Computed values

r2SCAN predicts that Mn3Pt (P-4m2) has a unit cell volume of 58.28 Å³ and a number of formula units Z of 1.